Simulation summary

Formula, Space group, Functional, Remark, Result, experimental value
Sc2Se3, Immm, r2SCAN+rVV10, -, ρ 4.51 g/cm3; atomization energy per atom 5.25 eV/atom, "Sc2Se3 (Fddd): cohesive energy = 4.91 eV per atom (heats of formation); Sc2Se3 (Sc2S3 type, orthorhombic, Fddd): density = 4.55 g/cm³ (298 K)"
InGeTe, R-3m, optB86b-vdW, -, ρ 5.54 g/cm3; signed distance to the hull of all other phases (positive above) 33 meV atom⁻¹; total DOS at the Fermi energy 0.03 per eV per atom, -
CuBeTe2, P-3m1, optB86b-vdW, -, ρ 5.69 g/cm3; signed distance to the hull of all other phases (positive above) 111 meV atom⁻¹; total DOS at the Fermi energy 0.65 per eV per atom, -
Ba4AgAuO6, Cmcm, DFT (r2SCAN), -, ρ 7.17 g/cm3; signed distance to the hull of all other phases (positive above) -19 meV atom⁻¹; atomization energy per atom 4.72 eV/atom, -
SrPbCdF6, P-3m1, r2SCAN+rVV10, -, ρ 6.30 g/cm3; signed distance to the hull of all other phases (positive above) 20 meV atom⁻¹; atomization energy per atom 4.41 eV/atom, -
Y2PS, R-3m, DFT (r2SCAN), -, ρ 4.53 g/cm3; signed distance to the hull of all other phases (positive above) -5 meV atom⁻¹; atomization energy per atom 5.79 eV/atom; total DOS at the Fermi energy 0.31 per eV per atom, -
Ba4S3Cl, Cmmm, DFT (r2SCAN), -, ρ 4.33 g/cm3; signed distance to the hull of all other phases (positive above) 6 meV atom⁻¹; atomization energy per atom 4.67 eV/atom; total DOS at the Fermi energy 0.27 per eV per atom, -
CrSbS2, P21/m, DFT (r2SCAN), -, ρ 4.68 g/cm3, -
RbOsO4, I41/a, DFT (r2SCAN), -, ρ 4.98 g/cm3; signed distance to the hull of all other phases (positive above) -17 meV atom⁻¹; atomization energy per atom 4.77 eV/atom, -
Ba4Sc4As3P, I4mm, DFT (r2SCAN), -, ρ 4.067 g/cm3; average distance from each atom to its closest neighbor 2.947 angstrom; a-axis length 6.123 angstrom; lattice constant c 21.45 angstrom; average bond length from As to its 4 closest atoms 2.775 angstrom; average bond length from P to its 4 closest atoms 2.680 angstrom, -
ScZrAs2, I41/amd, DFT (r2SCAN), -, ρ 5.84 g/cm3; signed distance to the hull of all other phases (positive above) 12 meV atom⁻¹; atomization energy per atom 5.32 eV/atom; total DOS at the Fermi energy 0.40 per eV per atom, -
Hf4Ta2NbC7, C2/m, DFT (r2SCAN), -, "ρ 12.56 g/cm3; average distance from each atom to its closest neighbor 2.259 angstrom; a-axis length 10.70 angstrom; length of lattice vector b 3.219 angstrom; lattice constant c 9.663 angstrom; ∠(a, c) of the conventional cell 95.80 °", -
amorphous La44Zr32Al24 oxynitride with 27% N, -, r2SCAN+rVV10, a learned potential made the glass, mass density 5.403 g/cm3; E-modulus 98.111 GPa; mean coordination of the cations 5.684; bond length (mean) 2.261 angstrom; formation energy -3.008 eV/atom, -
spinel Hf3N4, -, DFT (r2SCAN), -, ρ 10.63 g/cm3; signed distance to the hull of all other phases (positive above) 17 meV atom⁻¹; atomization energy per atom 7.32 eV/atom, "Hf3N4 (cubic (c-Hf3N4), I-43d): density = 13.06 g/cm³"
HfMo6S14I4Br2Cl6, C2/m, r2SCAN+rVV10, -, ρ 3.96 g/cm3; signed distance to the hull of all other phases (positive above) 22 meV atom⁻¹; atomization energy per atom 4.01 eV/atom, -
CoCu7, P-6m2, DFT (r2SCAN), -, ρ 9.111 g/cm3; average distance from each atom to its closest neighbor 2.519 angstrom; a-axis length 5.047 angstrom; lattice constant c 4.162 angstrom; average Co-site bond length (12 nearest neighbors) 2.531 angstrom, -